DFT results

r2SCAN with HSE06 band edges predicts that nitrogen on the oxygen site (NO) in BaAs2O6 in C2/c, no. 15 (8f site at (0.18, 0.38, 0.04), most favorable growth conditions for the defect) has a ΔE_f(q = +3) with the Fermi energy at the VBM of 1.47 eV, a ΔE_f(q = +2) with the Fermi energy at the VBM of 1.90 eV, a ΔE_f(q = 0) with the Fermi energy at the VBM of 4.05 eV and a ΔE_f(q = -1) with the Fermi energy at the VBM of 6.30 eV.
r2SCAN+rVV10 with HSE06 band edges predicts that a vacant samarium site (VSm) in NaSmSe2 in R-3m, no. 166 (Δμ at the growth limit of lowest defect ΔH_f) (remark: further charges may be stable) has a ΔE_f(q = -3) with the Fermi energy at the VBM of 5.58 eV.
r2SCAN with HSE06 band edges predicts that Co on Mo's site in Y2Mo4O15 in P21/c (site 4e at 0.12 0.1 0.16, in the growth that favours it most) has a ΔE_f(q = +2) with the Fermi energy at the VBM of 1.98 eV, a ΔE_f(q = +1) with the Fermi energy at the VBM of 3.18 eV, a ΔE_f(q = 0) with the Fermi energy at the VBM of 4.87 eV, a ΔE_f(q = -1) with the Fermi energy at the VBM of 6.96 eV and a ΔE_f(q = -2) with the Fermi energy at the VBM of 10.11 eV.
r2SCAN with HSE06 band edges predicts that a vacant barium site (VBa) in BaGe2 in Pnma, no. 62 (4c position, (x, y, z) = (0.01, 0.25, 0.19), growth chemical potentials minimizing the defect's E_form) (remark: further charges may be stable) has a ΔE_f(q = -2) with the Fermi energy at the VBM of 2.79 eV.
r2SCAN+rVV10 with HSE06 band edges predicts that Sc on Mg's site in MgAl2S4 in R-3m (in the growth that favours it most) has a ΔE_f(q = +1) with the Fermi energy at the VBM of -2.05 eV.
r2SCAN+rVV10 with HSE06 band edges predicts that Sb vacancy in Ba2AgSb in Fm-3m (in the growth that favours it most) has a ΔE_f(q = +1) with the Fermi energy at the VBM of 0.74 eV and a ΔE_f(q = 0) with the Fermi energy at the VBM of 1.22 eV.
r2SCAN+rVV10 with HSE06 band edges predicts that a thulium-on-tin substitution in orthorhombic SnSe in Pnma (at the chemical potential limit most favorable to the defect) has a ΔE_f(q = +1) with the Fermi energy at the VBM of 0.56 eV and a ΔE_f(q = 0) with the Fermi energy at the VBM of 1.60 eV.
r2SCAN+rVV10 with HSE06 band edges predicts that S on Hg's site in cinnabar (HgS) in P3221 (in the growth that favours it most) (remark: further charges may be stable) has a ΔE_f(q = +2) with the Fermi energy at the VBM of 0.46 eV and a ΔE_f(q = 0) with the Fermi energy at the VBM of 1.29 eV.
r2SCAN with HSE06 band edges gives carbon on the oxygen site (CO) in Hf2ON2 in I4/mmm, no. 139 (Δμ at the growth limit of lowest defect ΔH_f) a ΔE_f(q = +3) with the Fermi energy at the VBM of 4.37 eV, a ΔE_f(q = +2) with the Fermi energy at the VBM of 4.13 eV, a ΔE_f(q = +1) with the Fermi energy at the VBM of 4.54 eV, a ΔE_f(q = 0) with the Fermi energy at the VBM of 4.21 eV, a ΔE_f(q = -1) with the Fermi energy at the VBM of 6.35 eV and a ΔE_f(q = -2) with the Fermi energy at the VBM of 9.32 eV.
r2SCAN with HSE06 band edges predicts that dysprosium on the strontium site (DySr) in SrSc2O4 in Pnma, no. 62 (Δμ at the growth limit of lowest defect ΔH_f) (remark: further charges may be stable) has a ΔE_f(q = +1) with the Fermi energy at the VBM of -3.98 eV.
r2SCAN with HSE06 band edges predicts that zinc on the aluminum site (ZnAl) in ZnAl2O4 spinel (Δμ at the growth limit of lowest defect ΔH_f) (remark: further charges may be stable) has a ΔE_f(q = 0) with the Fermi energy at the VBM of 1.47 eV and a ΔE_f(q = -1) with the Fermi energy at the VBM of 3.34 eV.
r2SCAN with HSE06 band edges gives Ag vacancy in AgZn2AlSe4 in I-42m (in the growth that favours it most) (remark: further charges may be stable) a ΔE_f(q = +1) with the Fermi energy at the VBM of 1.00 eV, a ΔE_f(q = 0) with the Fermi energy at the VBM of 0.93 eV and a ΔE_f(q = -1) with the Fermi energy at the VBM of 1.21 eV.